DFT results

Task: estimate the r2SCAN result for Cu2AuZn2 (P4/mbm).
Answer: interband contribution to ε2 at 3 eV 12 and interband contribution to ε2 at 5 eV 5.1

Q: What does r2SCAN give for Ge2 In1 Sr2 (P4/mbm)?
A: The interband contribution to ε2 at 3 eV is 9.6 and the interband contribution to ε2 at 5 eV is 5.7.

Task: estimate the r2SCAN+rVV10 result for Ba2CuAuSb2 (P-6m2).
Answer: interband contribution to ε2 at 3 eV 7.7 and interband contribution to ε2 at 5 eV 8.3

Task: estimate the r2SCAN result for Sr2ZnAl2 (Immm).
Answer: interband contribution to ε2 at 0.5 eV 26, interband contribution to ε2 at 0.75 eV 18, interband contribution to ε2 at 1 eV 38, interband contribution to ε2 at 1.25 eV 30, interband contribution to ε2 at 1.5 eV 19 and interband contribution to ε2 at 2 eV 17

Task: estimate the r2SCAN result for filled skutterudite BaRu4Sb12.
Answer: interband contribution to ε2 at 0.5 eV 32, interband contribution to ε2 at 0.75 eV 13, interband contribution to ε2 at 1 eV 10, interband contribution to ε2 at 1.25 eV 7.0, interband contribution to ε2 at 1.5 eV 4.1 and interband contribution to ε2 at 2 eV 15

Q: What does r2SCAN give for Cu3 Sc4 Zn1 (Pmmm)?
A: The interband contribution to ε2 at 3 eV is 9.2 and the interband contribution to ε2 at 5 eV is 9.4.

Task: estimate the r2SCAN result for Ag1 Ba2 Sn1 (P2_1/m).
Answer: interband contribution to ε2 at 0.5 eV 5.5, interband contribution to ε2 at 0.75 eV 13, interband contribution to ε2 at 1 eV 20, interband contribution to ε2 at 1.25 eV 19, interband contribution to ε2 at 1.5 eV 15 and interband contribution to ε2 at 2 eV 11

Q: What does r2SCAN+rVV10 give for Ba3Ga2Sb4 (C2/m)?
A: The interband contribution to ε2 at 0.5 eV is 8.1, the interband contribution to ε2 at 0.75 eV is 7.7, the interband contribution to ε2 at 1 eV is 9.3, the interband contribution to ε2 at 1.25 eV is 11, the interband contribution to ε2 at 1.5 eV is 11 and the interband contribution to ε2 at 2 eV is 12.

Task: estimate the r2SCAN result for Nd1 Rh1 Si2 (Cmcm).
Answer: interband contribution to ε2 at 0.5 eV 45, interband contribution to ε2 at 0.75 eV 29, interband contribution to ε2 at 1 eV 24, interband contribution to ε2 at 1.25 eV 17, interband contribution to ε2 at 1.5 eV 12 and interband contribution to ε2 at 2 eV 13

Q: What does r2SCAN give for Sr2Pd4GeSi3 (P-4m2)?
A: The interband contribution to ε2 at 3 eV is 3.7 and the interband contribution to ε2 at 5 eV is 6.1.

Q: What does r2SCAN+U give for NpAm2O6 (P-3m1)?
A: The interband contribution to ε2 at 0.5 eV is 14, the interband contribution to ε2 at 0.75 eV is 7.4, the interband contribution to ε2 at 1 eV is 3.8, the interband contribution to ε2 at 1.25 eV is 3.1, the interband contribution to ε2 at 1.5 eV is 3.1 and the interband contribution to ε2 at 2 eV is 1.5.

Task: estimate the r2SCAN result for Ag1 Al4 Ba2 Ga3 (P-4m2).
Answer: interband contribution to ε2 at 3 eV 18 and interband contribution to ε2 at 5 eV 5.2